Calculations on Eu₂H₂IBr in P4mm with r²SCAN+rVV10 yield a hole mass (in the ab plane) of 33 m_e.

Calculations on BaMgAsF in P4/nmm with r2SCAN yield a highest polar longitudinal frequency of 331 cm-1.

Calculations on La0.5Bi0.5GaO3/NaSbO3 on La0.5Y0.5GaO3(001) with a dielectric-dependent hybrid + spin-orbit coupling yield a hole barrier from the first layer into the second of 1.47 eV, a calculated first layer's gap of 3.99 eV and a calculated second layer's gap of 3.75 eV.

Calculations on the Ta_Sr defect in Sr₄Ta₂O₉ in P6₃/m (Wyck. 2b, frac. coords. 0 0 0) with r²SCAN with HSE06 band edges (remark: From another starting structure this defect rearranged the whole cell, so a lower form exists, its energies are upper limits, and its levels may be wrong) yield an emission width at 300 K (hole capture at charge +2) of 0.63 eV.

Calculations on Ho(CO₃)(OH) in P2₁2₁2₁ with r2SCAN yield a hole mass (along a) of 1.4 m_e, a hole mass (along b) of 5.7 m_e and a hole mass (along c) of 15 m_e.

Calculations on Ag₃Sc₃TiS₈ in R3̄m with r²SCAN + spin-orbit coupling (remark: The undoped crystal's own electrons and holes change the coefficient by 10 μV/K or more up to 10¹⁹ per cm³ at 900 K, and the second set's often at heavier doping and lower temperature too. Those values hang on the gap, and on giving electrons and holes the same relaxation time. r2SCAN usually makes a gap too narrow. HSE06 gives these bands a gap of 1.61 eV) yield a undoped Seebeck coefficient (a, 600 K) of 383 μV/K, a undoped Seebeck coefficient (a, 900 K) of 301 μV/K, a undoped Seebeck coefficient (c, 600 K) of 735 μV/K and a undoped Seebeck coefficient (c, 900 K) of 546 μV/K.

Calculations on PdAu3Ga2 in C2/m with r2SCAN yield a colour CIELAB (L*) of 86, a colour CIELAB (a*) of 1, a colour CIELAB (b*) of 9 and a colour CIELAB (C*) of 9.

With r²SCAN+rVV10, we obtain for a LaAlO₃(110) [Pm3̄m] (distorted by relaxation)/Rh(110) [Fm3̄m] stack (remark: this method missed its lab check) a static permittivity of the film along the normal of 29.7.